Computed values

| Compound | Space group | System | Method | Result |
|---|---|---|---|---|
| Cu2MoS4 | P-42m | - | hybrid DFT (HSE06) | calculated layer band gap 2.09 eV |
| rhombohedral mercury(II) orthoborate (Hg<sub>3</sub>(BO<sub>3</sub>)<sub>2</sub>) | R-3c, No. 167 | - | hybrid DFT (HSE06) | calculated layer band gap 5.30 eV |
| SiS2 | P21/c | - | hybrid DFT (HSE06) | calculated layer band gap 4.25 eV |
| rhombohedral AsP | R-3m, No. 166 | - | hybrid DFT (HSE06) | calculated layer band gap 2.54 eV |
| hexagonal vanadium(IV) sulfide (VS<sub>2</sub>) | P6<sub>3</sub>/mmc, No. 194 | layer: kind 2 of 2 | r2SCAN+rVV10 | calculated layer band gap 0.48 eV; calculated layer least direct gap within one spin 0.79 eV |
| ScAlSe3 | Ama2 | - | hybrid DFT (HSE06) | calculated layer band gap 2.42 eV |
| VBr2 | P-3m1 | - | r2SCAN+U+rVV10 | calculated layer band gap 3.17 eV; calculated layer least direct gap 3.17 eV |
| triclinic C<sub>28</sub>H<sub>16</sub>Cu<sub>2</sub>FeN<sub>12</sub> | P-1, No. 2 | - | hybrid DFT (HSE06) | calculated layer band gap 2.80 eV |
| orthorhombic TlOBr | Pmmn, No. 59 | - | hybrid DFT (HSE06) | calculated layer band gap 2.06 eV |
| monoclinic PtSeS | C2/m, No. 12 | - | hybrid DFT (HSE06) | calculated layer band gap 2.10 eV |
| Sr2IrGa | R3m | - | r2SCAN+rVV10 | calculated layer band gap 0.00 eV |
| trigonal NiGa<sub>2</sub>Se<sub>4</sub> | P-3m1, No. 164 | - | hybrid DFT (HSE06) | calculated layer band gap 1.77 eV |
| triclinic CdAlBr<sub>4</sub> | P-1, No. 2 | - | r2SCAN+rVV10 | calculated layer band gap 3.26 eV; calculated layer least direct gap 3.61 eV |
| ZrGeTe3Se | Cmc21 | - | r2SCAN+rVV10 | calculated layer band gap 0.85 eV; calculated layer band gap with spin-orbit coupling 0.73 eV |
| monoclinic HgSb<sub>2</sub>Se<sub>2</sub>Cl<sub>2</sub> | C2/m, No. 12 | - | hybrid DFT (HSE06) | calculated layer band gap 1.35 eV |
| triclinic C<sub>13</sub>H<sub>10</sub>Ag<sub>3</sub>As<sub>2</sub>NO<sub>5</sub> | P-1, No. 2 | - | r2SCAN+rVV10 | calculated layer band gap 2.43 eV |
| trigonal ordered In<sub>0.5</sub>Ga<sub>0.5</sub>Te<sub>0.5</sub>Se<sub>0.5</sub> | P3m1, No. 156 | - | r2SCAN+rVV10 | calculated layer band gap 0.80 eV; calculated layer band gap with spin-orbit coupling 0.53 eV |
| monoclinic MnIn<sub>2</sub>Cl<sub>2</sub>F<sub>2</sub> | C2/m, No. 12 | - | hybrid DFT (HSE06) | calculated layer band gap 3.30 eV |